Computed values

We ran GGA-PBE on Y3Al (P63/mmc, No. 194) and found that its total spin moment per formula unit is 0.00 μB. When TiNbO4 (Pc) is calculated with SCAN, the total spin moment per formula unit is 1.00 μB. When BaMnRuO6 (P312, No. 149) is calculated with r²SCAN+U, the total spin moment per formula unit is 1.00 μB. When (SOF3)(PF6) (Pnma, No. 62) is calculated with HSE06+D3, the total spin moment per formula unit is 0.00 μB. We ran GGA-PBE on TiW3Co8 (P-4m2, No. 115) (remark: another spin order may be lower) and found that its total spin moment per formula unit is 2.39 μB. When GeSiTe3 (R3, No. 146) is calculated with rev-vdW-DF2, the total spin moment per formula unit is 0.00 μB. We ran DFT-LDA on Cu2MoCl6 (R-3, No. 148) (remark: another spin order may be lower) and found that its total spin moment per formula unit is 2.00 μB. We ran r²SCAN+rVV10 on Cs3TlBr4 (Pmmm, No. 47) and found that its total spin moment per formula unit is 0.00 μB.